Simulation summary

We ran r²SCAN and r²SCAN+rVV10 on V2MoO8 (Cmm2, #35) and found that its refractive indices for light polarised (along a) is 2.577, its refractive indices for light polarised (along b) is 2.649 and its refractive indices for light polarised (along c) is 1.972.

When SeO2 (P42/mbc) is measured, the refractive index is 1.76 (at 589 nm, in the basal plane). When SeO2 (Cc) is calculated with r²SCAN and r²SCAN+rVV10, the refractive indices for light polarised (at θ = 41° from z and φ = 180° from x) is 1.747, the refractive indices for light polarised (along b) is 1.914 and the refractive indices for light polarised (at θ = 49° from z and φ = 0° from x) is 1.951.